DFT results

Zr3Sb (Pmmn) / PET-MAD-S 1.6 (machine-learned potential) / unit cell volume 178.1 Å³ / number of atoms in the cell 8
SbB2N3 (P63/mmc) / rev-vdW-DF2 / volume of the unit cell 151.2 Å³ / number of formula units Z 2 / volume per atom 12.60 Å³
TiNpCl6 (C2/m) / r2SCAN+U+rVV10 / volume of the conventional unit cell (Z = 2) 424.3 Å³
In2Hf6N (Fm-3m) / GGA-PBEsol / volume of the unit cell 682.6 Å³ / number of atoms in the cell 36
GaOsOCl4 (C2/m) / r2SCAN+rVV10 / unit-cell volume 284.7 Å³ / number of formula units Z 2 / volume per atom 20.34 Å³
Mo2ScY (P4mm) / r²SCAN / unit-cell volume (4 atoms) 84.76 Å³
GaAgBaGe2 (I-4m2) / GGA-PBEsol / volume of the unit cell 222.7 Å³ / number of atoms in the cell 10
cubic titanium dioxide (Fm-3m) / HSE / volume of the unit cell (12 atoms) 108.6 Å³ / volume per atom 9.051 Å³